Task: estimate the DFT (r2SCAN) result for tetragonal Ca2AgGa3Al4 (space group P-4m2, no. 115).
Answer: unscreened plasma frequency 4.16 eV, root-mean-square Fermi velocity 7.72 ×10⁵ m/s, ρ0λ product 23.4 ×10⁻¹⁶ Ω m², minimum plasma frequency 1.75 eV, highest plasma frequency ωp in any direction 4.95 eV and figure of merit ρλ along the optimal transport axis 17.0 ×10⁻¹⁶ Ω m²